Simulation summary

At the r2SCAN meta-GGA level, Ce2CS [R-3m] shows an energy above the convex hull of 0.0 meV/atom, an energy of cohesion of 5.98 eV per atom, an electronic density of states at the Fermi level N(EF) of 1.09 per eV per atom, a bare electronic specific heat coefficient γ of 10.32 mJ/(mol K²) and a crystallographic density Dx of 6.32 g/cc. At the r2SCAN meta-GGA level, Y8Al [No. 139] shows an energy above the convex hull of 108 meV/atom, an energy of cohesion of 4.07 eV per atom, an electronic density of states at the Fermi level N(EF) of 1.06 per eV per atom, a bare electronic specific heat coefficient γ of 22.59 mJ/(mol K²) and a crystallographic density Dx of 4.38 g/cc. At the r2SCAN meta-GGA level, La2CoPd3Ge4 [No. 99] shows an energy above the convex hull of 16 meV/atom, an energy of cohesion of 4.82 eV per atom, an electronic density of states at the Fermi level N(EF) of 0.61 per eV per atom, a bare electronic specific heat coefficient γ of 14.4 mJ/(mol K²) and a crystallographic density Dx of 8.41 g/cc. At the r2SCAN meta-GGA level, NaPb2IrO6 [No. 146] shows an energy above the convex hull of 38 meV/atom, an energy of cohesion of 4.25 eV per atom, an electronic density of states at the Fermi level N(EF) of 0.23 per eV per atom, a bare electronic specific heat coefficient γ of 5.4 mJ/(mol K²), a crystallographic density Dx of 8.76 g/cc and a spin-orbit-corrected formation energy per atom of -1.113 eV per atom. At the r2SCAN+rVV10 level, CuAu2SnTe4 [No. 121] shows an energy above the convex hull of 64 meV/atom, an energy of cohesion of 3.23 eV per atom, an electronic density of states at the Fermi level N(EF) of 0.43 per eV per atom, a bare electronic specific heat coefficient γ of 8.00 mJ/(mol K²), a crystallographic density Dx of 7.58 g/cc and a spin-orbit-corrected formation energy per atom of -0.070 eV per atom. At the r2SCAN meta-GGA level, La4RuIr [No. 15] shows an energy above the convex hull of 28 meV/atom, an energy of cohesion of 5.33 eV per atom, an electronic density of states at the Fermi level N(EF) of 0.81 per eV per atom, a bare electronic specific heat coefficient γ of 11.52 mJ/(mol K²), a crystallographic density Dx of 7.51 g/cc and a spin-orbit-corrected formation energy per atom of -0.459 eV per atom. At the r2SCAN meta-GGA level, YMg2Pt2 [No. 36] shows an energy above the convex hull of 71 meV/atom, an energy of cohesion of 4.69 eV per atom, an electronic density of states at the Fermi level N(EF) of 0.43 per eV per atom, a bare electronic specific heat coefficient γ of 5.10 mJ/(mol K²), a crystallographic density Dx of 8.69 g/cc and a spin-orbit-corrected formation energy per atom of -0.884 eV per atom. According to r2SCAN+rVV10, Nb5S2 [I4/mmm] has an energy above the convex hull of 48 meV/atom, an energy of cohesion of 6.39 eV per atom, an electronic density of states at the Fermi level N(EF) of 0.68 per eV per atom, a bare electronic specific heat coefficient γ of 11.13 mJ/(mol K²) and a crystallographic density Dx of 7.32 g/cc. At the r2SCAN meta-GGA level, Hf3Pt4Si4 [No. 71] shows an energy above the convex hull of 71 meV/atom, an energy of cohesion of 6.50 eV per atom, an electronic density of states at the Fermi level N(EF) of 0.17 per eV per atom, a bare electronic specific heat coefficient γ of 4.4 mJ/(mol K²), a crystallographic density Dx of 13.47 g/cc and a spin-orbit-corrected formation energy per atom of -0.991 eV per atom. At the r2SCAN meta-GGA level, La2Ni4RhGe3 [No. 115] shows an energy above the convex hull of 77 meV/atom, an energy of cohesion of 4.95 eV per atom, an electronic density of states at the Fermi level N(EF) of 0.83 per eV per atom, a bare electronic specific heat coefficient γ of 19.5 mJ/(mol K²) and a crystallographic density Dx of 8.16 g/cc. According to r2SCAN meta-GGA, Sc2Mo4Cu3C3 [No. 15] has an energy above the convex hull of 80 meV/atom, an energy of cohesion of 5.65 eV per atom, an electronic density of states at the Fermi level N(EF) of 0.50 per eV per atom, a bare electronic specific heat coefficient γ of 14.0 mJ/(mol K²) and a crystallographic density Dx of 7.24 g/cc. At the r2SCAN meta-GGA level, BaMgAg2 [No. 166] shows an energy above the convex hull of 5 meV/atom, an energy of cohesion of 2.61 eV per atom, an electronic density of states at the Fermi level N(EF) of 0.52 per eV per atom, a bare electronic specific heat coefficient γ of 4.92 mJ/(mol K²) and a crystallographic density Dx of 5.47 g/cc.